Simulation summary

Formula  Space group  Theory  Total magnetic moment per atom [μ_B/atom]
tetragonal Ba$_{2}$Ti$_{2}$Te$_{5}$  I4/mmm, No. 139  DFT (r2SCAN)  0.0